Simulation summary

According to DFT (LDA), triclinic GaRbGeBrCl5 in P1 has a formation energy from the elements of -1.4 eV/atom.
According to DFT-HSE06, Zr2Ni4ZnAl in P-3m1 has a formation energy from the elements of -0.5 eV/atom.